First-principles data

[r2SCAN + SOC] triclinic C₂₀H₁₃Cl₂N₃ [P-1, #2]: r2SCAN gap with the coupling = 3.20 eV
[vdW-DF3-opt1] tetragonal chalcocite (dicopper sulfide): computed band gap = 0.6 eV; vs expt.: Cu2S (chalcocite, orthorhombic): band gap = 1.2 eV (direct)
[hybrid DFT (HSE06)] Ti5CrN6 [C2/m] (remark: not the ground state): net magnetic moment = 0.2 μB/atom
[r2SCAN shifted to the HSE06 gap] orthorhombic ordered Ba₀.₅Ca₀.₅ZrO₃ [Imm2, #44]: onset of direct absorption at 1 per μm = 5.47 eV, computed onset above band gap = 0.22 eV, onset of direct absorption at 10 per μm = 5.78 eV, direct absorption at 589 nm = 0.00 per μm, efficiency of an ideal solar cell 0.5 μm thick by direct absorption = 0.0 %
[DFT (r2SCAN)] orthorhombic Y₄O₄Se₃ [Amm2, #38]: energy above hull = 1 meV/atom, cohesive energy = 6.33 eV/atom, density = 5.50 g/cm³
[DFT (r2SCAN)] monoclinic Bi₂Sr₂O₂S₃ [C2/m, #12], absolute temperature 300 K: median speed (heat carriers along the best direction) = 1.5 km/s, median lifetime (heat carriers along the best direction) = 3.2 ps
[DFT (r2SCAN)] monoclinic Am₃SbO₃ [C2/m, #12]: sizes of spin moments (with spin-orbit coupling, Sb) = 0.23 μB, net spin moment (with spin-orbit coupling) = 17.81 μB per formula unit
[DFT (r2SCAN)] ZrIrSi [P-62m]: unscreened plasma energy of free electrons = 2.59 eV, least unscreened plasma energy over polarisations = 2.12 eV, lowest plasmon = 20.45 eV, sunlight absorbed by an opaque piece = 50 %, daylight through a 10 nm film = 20 %, width of hyperbolic range = 0.00 eV
[hybrid DFT (HSE06)] hexagonal HfSe [P6₃/mmc, #194]: computed band gap = 0.0 eV
[DFT (r2SCAN)] hexagonal CoYP [P6₃/mmc, #194]: Curie Weiss temperature = 194 K
[DFT-LDA] tetragonal ordered K₀.₇₅Rb₀.₂₅Cl₂F [I4/mmm, #139] (remark: doubtful: it includes the strain energy of another functional's geometry): formation energy = -1.7 eV/atom
[r2SCAN+rVV10] Cmcm YGe3(010) on Pm-3m TiRu(110), fit 2: work of separation = 3.71 J/m², shortest distance across = 2.43 Å, contact potential = 0.323 eV
[DFT (r2SCAN)] D022 Ga₃Hf: resistivity rise at 300 K = 0.36 % per K, resistivity at 77 K = 2.0 μΩ cm, resistivity of 8nm wire along best of three axes at 300 K = 30 μΩ cm, current weighted mean free path at 300 K = 14 nm, Drude lifetime at 300 K = 14 fs, electronic thermal conductivity by Wiedemann Franz at 300 K = 64 W/(m K)
[DFT (r2SCAN)] rhombohedral Al₂Au₄MgSr [R-3m, #166]: shear modulus = 31.6 GPa, Young's modulus = 83.6 GPa, Poisson ratio = 0.32, density = 9.85 g/cm³, hydrostatic bulk modulus = 74.4 GPa, universal anisotropy index = 0.94
[DFT (r2SCAN)] orthorhombic ordered Cs₀.₅Rb₁.₅PF₅ [Pmm2, #25]: shear modulus (Hill average) = 7.93 GPa, Young's modulus (Hill average) = 20.97 GPa, Poisson's ratio (Hill average) = 0.322, longitudinal speed of sound in a polycrystal = 2.974 km/s, transverse speed of sound in a polycrystal = 1.523 km/s
[DFT (r2SCAN)] alpha-dizirconium oxide phosphate: vibrational free energy (50 K) = 90 meV/atom, vibrational free energy (100 K) = 89 meV/atom, vibrational free energy (200 K) = 81 meV/atom, vibrational free energy (298 K) = 68 meV/atom, vibrational free energy (600 K) = -5 meV/atom, vibrational free energy (1000 K) = -154 meV/atom